Computed values

At the r2SCAN meta-GGA level, the (111) face of AgCu₄Dy [F4̄3m, cubic] (top layer Ag, then Cu) shows a workfunction of 4.37 eV.
According to HSE06 hybrid DFT, USr₂KSe₅ [Immm, orthorhombic] has a theoretical bandgap energy of 1.45 eV.